crystal, space group, method, unit cell volume [Å³], number of atoms in the cell
B82-Zr2Al, P63/mmc, r2SCAN, 123.3, 6